Computed values

## Ag3Zn4 in P63/m
r2SCAN meta-GGA results
volume of the unit cell: 215.0 Å³
number of formula units Z: 2

## rock-salt HfN
DFT (PBEsol) results
volume of the unit cell: 91.22 Å³
number of formula units Z: 4

## KCrCoP₂ in I-4m2
r2SCAN meta-GGA results
volume of the unit cell: 191.2 Å³
number of formula units Z: 2

## V₄Co₇Ge₆ in Im-3m
DFT (PBE) results
volume of the unit cell: 434.2 Å³
number of formula units Z: 2